{"formula": "K2 Na1 Np1 O5", "sg": "#71", "xc": "r2SCAN", "electron density-of-states effective mass [m_0]": 36, "CB effective density of states at 300 K [per cm³]": 5.5e+21, "energy difference between the first and second conduction bands [eV]": 0.62, "hole effective mass [m_0]": 3.6, "density of states effective mass of holes [m_0]": 6.1, "effective density of states in the valence band at 300 K [per cm³]": 3.8e+20}
{"formula": "Al1 Ca1 Rb1 Te3", "sg": "#63", "xc": "r2SCAN+rVV10", "first-neighbor distance r(Al–Te) [angstrom]": 2.58, "first-neighbor distance r(Ca–Te) [angstrom]": 3.16, "first-neighbor distance r(Rb–Te) [angstrom]": 3.69}
{"formula": "Ca2 Pd2 Si1", "sg": "#43", "case": "tantalum dopant on a calcium site, substituted fraction x = 1/12", "xc": "SevenNet-0 (machine-learned potential)", "substitution energy E_sub [eV]": 2.39}
{"formula": "Au3 Hf1", "sg": "#59", "xc": "PBEsol with spin–orbit coupling", "T_c (μ* = 0.10) [K]": 0.20, "T_c (μ* = 0.16) [K]": 0.00}
{"formula": "amorphous Mo77Si23", "xc": "r2SCAN", "remark": "a learned potential made the glass; this method failed its lab check", "total thermal conductivity at 600 K [W m-1 K-1]": 11.7}
{"formula": "Ag2 Ge1 Hg1 S2 Te2 (100)", "sg": "#5", "case": "Ag-terminated, with Te beneath, from the bulk band edges", "xc": "HSE06", "valence band maximum below the vacuum level [eV]": 5.21}
{"formula": "ZnSnO3 (zinc tin trioxide)", "sg": "#38", "xc": "mBJ", "remark": "doubtful", "hole conductivity effective mass (directional harmonic mean) [m_0]": 1.980}
{"formula": "K2Co3AcF12", "sg": "R-3", "xc": "r2SCAN+U", "magnetic polarization J [T]": 0.43, "spin polarization P at the Fermi energy [%]": -100}
{"formula": "Be2 Cu1 Ga1 Te4", "sg": "#121", "xc": "r2SCAN+rVV10", "tellurium 5s band centre (filled states only, valence band top at zero) [eV]": -11.74, "5p orbital population per Te atom (occupied states)": 4.3, "tellurium 5p band centre (filled states only, valence band top at zero) [eV]": -3.30}
{"formula": "Sb1 Se1 Y1", "sg": "#139", "xc": "optB88-vdW", "enthalpy of formation [eV atom⁻¹]": -1.36}
{"formula": "Hf3 Pd1 S6", "sg": "#148", "xc": "r2SCAN", "volume per atom [Å³/atom]": 20.6}
{"formula": "hexagonal BaZrSe3", "sg": "P63/mmc", "xc": "r2SCAN+rVV10", "wavelength of the reflectance dip [nm]": 400, "reflectance at the dip [%]": 24}